DFT results

At the DFT-PBE level, ZrHf2TiO8 (C222) shows a unit-cell volume of 327.5 Å³, a number of formula units Z of 2 and a volume per atom of 13.65 Å³.

According to DFT-r2SCAN, hexagonal GdHg5 (No. 182) has a unit-cell volume (12 atoms) of 295.3 Å³ and a volume per atom of 24.61 Å³.

According to N12, orthorhombic VNbP2 (No. 26) has a unit-cell volume of 110.8 Å³ and a number of atoms in the cell of 8.

At the DFT-HSE06 level, rhombohedral Ti2Si5C7 (No. 160) shows a unit-cell volume (hexagonal axes) of 463.5 Å³ and a number of formula units Z of 3.

At the AM05 level, tetragonal Cd12Ge17B8O58 (No. 81) shows a unit-cell volume (Z = 1) of 1060 Å³.

At the r²SCANh level, triclinic CaMg15Ge8Si8N32 (No. 1) shows a unit-cell volume of 714.9 Å³ and a number of atoms in the cell of 64.

At the GFN1-xTB (tight binding) level, trigonal In3PAs2 (No. 156) shows a unit-cell volume of 165.1 Å³ and a number of atoms in the cell of 6.

At the r²SCAN+U level, Cr4O7 (P-1) shows a unit-cell volume of 214.1 Å³ and a number of formula units Z of 2.

At the DFT-r2SCAN level, cubic Cr4SiS8 (No. 216) shows a unit-cell volume of 959.4 Å³ and a number of formula units Z of 4.

According to PET-OMAD-S (machine-learned potential), CuAu3 (Pm-3m) has a unit-cell volume (4 atoms) of 62.54 Å³.

At the DFT-HSE06 level, zincblende BePo shows a unit-cell volume of 199.6 Å³ and a number of formula units Z of 4.

At the PET-MAD-S 1.6 (machine-learned potential) level, monoclinic LuScAu2O6 (No. 10) shows a unit-cell volume (Z = 1) of 134.6 Å³.

According to DFT-r2SCAN, orthorhombic Nb13In3 (No. 38) has a unit-cell volume of 598.4 Å³ and a number of atoms in the cell of 32.

At the PET-MAD-S 1.6 (machine-learned potential) level, cubic Mg3Ga (No. 221) shows a unit-cell volume (4 atoms) of 80.06 Å³.

According to DFT-HSE06, KBa2PO (P4/mmm) has a unit-cell volume (5 atoms) of 139.8 Å³.

At the DFT-PBEsol level, orthorhombic TiNbRh6Ga4 (No. 65) shows a unit-cell volume of 333.8 Å³ and a number of atoms in the cell of 24.